[DFT-LDA] SiTe2 in Ibam: cell volume V = 386.1 Å³, number of formula units Z = 4, volume per atom = 32.17 Å³